Calculated properties

zirconium cobalt nickel silicide (ZrCoNiSi2) (No. 119); r²SCAN; formation energy per atom -0.80 eV atom⁻¹
C20H13ClO3 (No. 2); r2SCAN+rVV10; formation energy per atom -0.13 eV atom⁻¹
Li2Pt(OH)6 (lithium hexahydroxoplatinate(IV)) (No. 14); r²SCAN; formation energy per atom -1.24 eV atom⁻¹
SbRh3 (No. 221); GGA-PBEsol; formation energy per atom -0.26 eV atom⁻¹